{"formula": "TaNbGe2Si2", "sg": "Amm2", "xc": "r²SCAN+SOC", "volume of the conventional unit cell (12 atoms) [Å³]": 184.5}
{"formula": "AlGaSeS", "sg": "Pm", "xc": "PET-OMat-S+D3(BJ) (machine-learned potential)", "volume of the conventional unit cell [Å³]": 184.3, "number of formula units Z": 2}
{"formula": "CuZn2GaSe4", "sg": "I-4", "xc": "HSE06 hybrid DFT", "volume of the conventional unit cell (16 atoms) [Å³]": 362.4}
{"formula": "Hf3Mo2Si3", "sg": "P6_3/mcm", "xc": "r2SCAN meta-GGA", "volume of the conventional unit cell [Å³]": 264.0, "number of atoms in the cell": 16}
{"formula": "NaCu3S2", "sg": "Fd-3m", "xc": "r2SCAN meta-GGA", "volume of the conventional unit cell [Å³]": 1665, "number of formula units Z": 16}
{"formula": "rock-salt ZrN", "xc": "GGA-PBE", "volume of the conventional unit cell (8 atoms) [Å³]": 97.04}
{"formula": "C12H12CuN10O2", "sg": "P21/c", "xc": "r²SCAN+rVV10", "volume of the conventional unit cell (Z = 2) [Å³]": 707.4}
{"formula": "Ca2Si", "sg": "Fm-3m", "xc": "GGA-PBEsol", "volume of the conventional unit cell [Å³]": 356.5, "number of atoms in the cell": 12}
{"formula": "ScTe", "sg": "P63/mmc", "xc": "HSE06 hybrid DFT", "volume of the conventional unit cell [Å³]": 199.7, "number of atoms in the cell": 8}
{"formula": "InGeTe2", "sg": "R-3m", "xc": "PET-OMat-S (machine-learned potential)", "volume of the conventional unit cell (hexagonal axes) [Å³]": 346.0, "number of formula units Z": 3}
{"formula": "2H-WSe2", "sg": "P6_3/mmc", "xc": "r²SCAN+D4", "volume of the conventional unit cell [Å³]": 124.9, "number of atoms in the cell": 6}
{"formula": "NbAu3", "sg": "P63/mmc", "xc": "r²SCAN+SOC", "volume of the conventional unit cell (Z = 2) [Å³]": 139.7}
{"formula": "Sb12SiO20", "sg": "I-4", "xc": "HSE06 hybrid DFT", "volume of the conventional unit cell [Å³]": 1358, "number of atoms in the cell": 66, "volume per atom [Å³]": 20.57}
{"formula": "Mo6TiPt", "sg": "Pm-3", "xc": "GGA-PBEsol", "volume of the conventional unit cell [Å³]": 122.6, "number of atoms in the cell": 8, "volume per atom [Å³]": 15.33}
{"formula": "NbSiC2", "sg": "P6_3mc", "xc": "PET-OMAD-S (machine-learned potential)", "volume of the conventional unit cell (8 atoms) [Å³]": 97.71, "volume per atom [Å³]": 12.21}
{"formula": "ScPtPdZn", "sg": "I-4m2", "xc": "GGA-PBEsol", "volume of the conventional unit cell [Å³]": 122.5, "number of atoms in the cell": 8}